Calculated properties

Cu5AlO4 in P4/mmm
functional: r2SCAN meta-GGA
ρ: 6.30 g/cm^3
formation energy ΔE_cp relative to the most competing phases: 311 meV per atom
cohesive energy (E_coh): 4.36 eV/atom
total DOS at the Fermi energy: 0.31 per eV per atom

Mg18Hg17BeS36 in C2
functional: r2SCAN meta-GGA
ρ: 4.84 g/cm^3
formation energy ΔE_cp relative to the most competing phases: 43 meV per atom
cohesive energy (E_coh): 3.01 eV/atom